Simulation summary

Formula	Symmetry	Functional	Resistivity ρ$_{a}$ at T = 300 K [μΩ-cm]	ρ (I ∥ c) at 300 K [μΩ-cm]
ScNi$_{3}$Ga$_{2}$	P6$_{3}$/mmc	r2SCAN	9.6	29
Hf$_{2}$AlN MAX phase	-	PBEsol+SOC	18	25